Simulation summary

Crystal	Space group	Functional	Result
CaLa2CoSn	P4/mmm	DFT (r2SCAN)	Ca 3d partial density of states at the Fermi level per eV per Ca atom 0.25; La 5d partial density of states at the Fermi level per eV per La atom 0.61; La 4f partial density of states at the Fermi level per eV per La atom 0.098; Co 3d partial density of states at the Fermi level per eV per Co atom 0.19; Sn 5s partial density of states at the Fermi level per eV per Sn atom 0.008; Sn 5p partial density of states at the Fermi level per eV per Sn atom 0.39
LaIr2Sn2	P2_1/m	DFT (r2SCAN)	La 5d partial density of states at the Fermi level per eV per La atom 0.57; La 4f partial density of states at the Fermi level per eV per La atom 0.089; Ir 5d partial density of states at the Fermi level per eV per Ir atom 0.73; Sn 5s partial density of states at the Fermi level per eV per Sn atom 0.061; Sn 5p partial density of states at the Fermi level per eV per Sn atom 0.35